{"formula": "orthorhombic B6Os8Y3", "sg": "#69", "xc": "r2SCAN meta-GGA", "real dielectric function ε1(633 nm)": -5.9, "ε2 at 633 nm": 20}
{"formula": "monoclinic NiSi2Zn2", "sg": "#12", "xc": "r2SCAN meta-GGA", "real dielectric function ε1(633 nm)": 11, "ε2 at 633 nm": 31}
{"formula": "cubic GePdSr", "sg": "#198", "xc": "r2SCAN meta-GGA", "real dielectric function ε1(633 nm)": 0.19, "ε2 at 633 nm": 16}
{"formula": "rhombohedral La3Sr3Te8Y", "sg": "#166", "xc": "r2SCAN+rVV10", "real dielectric function ε1(633 nm)": 5.2, "ε2 at 633 nm": 0.45}
{"formula": "CaRhPdP2", "sg": "I-4m2", "xc": "r2SCAN meta-GGA", "real dielectric function ε1(633 nm)": -2.0, "ε2 at 633 nm": 15}
{"formula": "tetragonal Ni2PtSi2", "sg": "#127", "xc": "r2SCAN meta-GGA", "real dielectric function ε1(633 nm)": 7.8, "ε2 at 633 nm": 19}
{"formula": "monoclinic AuInLa4", "sg": "#11", "xc": "r2SCAN meta-GGA", "real dielectric function ε1(633 nm)": -8.5, "ε2 at 633 nm": 22}
{"formula": "hexagonal AlAuCuMg3Y3", "sg": "#174", "xc": "r2SCAN meta-GGA", "real dielectric function ε1(633 nm)": -9.3, "ε2 at 633 nm": 19}
{"formula": "tetragonal As3AuBa2Pt4", "sg": "#115", "xc": "r2SCAN meta-GGA", "real dielectric function ε1(633 nm)": 3.3, "ε2 at 633 nm": 16}
{"formula": "tetragonal GaMo", "sg": "#129", "xc": "r2SCAN meta-GGA", "real dielectric function ε1(633 nm)": 18, "ε2 at 633 nm": 23}
{"formula": "YMg2Ga2", "sg": "I4/mmm", "xc": "r2SCAN meta-GGA", "real dielectric function ε1(633 nm)": -8.7, "ε2 at 633 nm": 18}
{"formula": "tetragonal AuPtSn2Sr", "sg": "#129", "xc": "r2SCAN meta-GGA", "real dielectric function ε1(633 nm)": -8.7, "ε2 at 633 nm": 18}
{"formula": "tetragonal Au6GeZn", "sg": "#139", "xc": "r2SCAN meta-GGA", "real dielectric function ε1(633 nm)": -15, "ε2 at 633 nm": 13}
{"formula": "ScMgRh4Ga2", "sg": "P4/mmm", "xc": "r2SCAN meta-GGA", "real dielectric function ε1(633 nm)": 4.0, "ε2 at 633 nm": 20}
{"formula": "monoclinic Cu2Ga2Ni3", "sg": "#12", "xc": "r2SCAN meta-GGA", "real dielectric function ε1(633 nm)": -8.3, "ε2 at 633 nm": 15}
{"formula": "hexagonal AlC2SV4", "sg": "#187", "xc": "r2SCAN meta-GGA", "real dielectric function ε1(633 nm)": 3.3, "ε2 at 633 nm": 16}